Computed values

- Ge2Ga2O5 in P-3m1: rev-vdW-DF2 calculated energy gap 0.71 eV
- Ge5Si in P6_3mc, neutral point defect V(Ge) (site 2 of 5), 36-atom cell: DFT-LDA (remark: doubtful: the moment doesn't fit the electron count, so bands are partly filled on this k-mesh) calculated gap between the highest occupied and lowest unoccupied levels 0.000 eV
- CaMn2TeCl4 in P-3m1: PBE+U volumetric mass density 2.96 g cm⁻³
- NiHgIn4 in Cmmm: r2SCAN meta-GGA calculated energy gap 0.00 eV